Task: estimate the LDA result for anti-CdI2-type Ti2O (P-3m1).
Answer: unit cell volume (Z = 1) 34.67 Å³

Q: What does r2SCAN+U give for MgCoTi(PO4)3 (R3c)?
A: The unit cell volume (hexagonal axes, 108 atoms) is 1286 Å³.

Task: estimate the PET-OMat-S (machine-learned potential) result for SrSi2 (P4132).
Answer: unit cell volume (12 atoms) 282.3 Å³

Q: What does EAM (force field) give for CuAl3 (C2/m)?
A: The unit cell volume is 112.4 Å³ and the number of atoms in the cell is 8.

Q: What does r²SCAN give for BaNiC (P4322)?
A: The unit cell volume is 841.0 Å³ and the number of formula units Z is 12.

Task: estimate the r²SCAN result for SrSi7P10 (P1).
Answer: unit cell volume 366.7 Å³ and number of atoms in the cell 18

Task: estimate the r²SCAN result for BaAuIn3 (I4mm).
Answer: unit cell volume 278.5 Å³ and number of formula units Z 2

Task: estimate the r²SCAN result for CuAu3 (Pm-3m).
Answer: unit cell volume (4 atoms) 64.48 Å³ and volume per atom 16.12 Å³

Q: What does r2SCAN+D3(BJ) give for rock-salt NaBr?
A: The unit cell volume is 204.6 Å³, the number of formula units Z is 4 and the volume per atom is 25.58 Å³.

Task: estimate the r2SCAN+SOC result for LaYAuZn (P4mm).
Answer: unit cell volume (Z = 1) 98.15 Å³ and volume per atom 24.54 Å³

Q: What does r2SCANh give for OsCd8Ge7P16 (I-4)?
A: The unit cell volume (64 atoms) is 1423 Å³.

Task: estimate the r2SCAN+rVV10 result for GeSe (R-3m).
Answer: unit cell volume (hexagonal axes) 284.3 Å³, number of atoms in the cell 12 and volume per atom 23.69 Å³

Q: What does r²SCAN give for Ti3Sb (P63/mmc)?
A: The unit cell volume (8 atoms) is 141.4 Å³.

Q: What does GGA-PBE give for MnS3 (P21/m)?
A: The unit cell volume (8 atoms) is 178.0 Å³ and the volume per atom is 22.25 Å³.

Task: estimate the PBE+D3(BJ) result for BiIn3SeTe5 (Cm).
Answer: unit cell volume 599.4 Å³ and number of atoms in the cell 20

Task: estimate the r2SCAN+rVV10 result for MgTeO3 (Pnma).
Answer: unit cell volume (20 atoms) 239.0 Å³

Task: estimate the GGA-PBEsol result for In2AlP2Sb (Imm2).
Answer: unit cell volume (Z = 2) 317.3 Å³

Task: estimate the GGA-PBEsol result for Ta4Ru3Al (P4/mmm).
Answer: unit cell volume (Z = 1) 126.8 Å³

Q: What does SevenNet-0+D3(BJ) (machine-learned potential) give for MgCdZn2O4 (P3m1)?
A: The unit cell volume is 105.0 Å³ and the number of formula units Z is 1.

Q: What does MS-B86bl give for Ti3SiO (Pm-3m)?
A: The unit cell volume is 67.45 Å³ and the number of formula units Z is 1.

Task: estimate the HISS result for VTiSiC3 (P3m1).
Answer: unit cell volume 67.86 Å³ and number of atoms in the cell 6

Q: What does r²SCAN give for CsAgSiCl6 (P-1)?
A: The unit cell volume is 542.5 Å³ and the number of formula units Z is 2.

Q: What does HSE06 give for Sc4Al3N7 (R3m)?
A: The unit cell volume (hexagonal axes, 42 atoms) is 419.0 Å³.

Task: estimate the r2SCANh result for Cu4B12S7 (F4132).
Answer: unit cell volume 2355 Å³ and number of formula units Z 8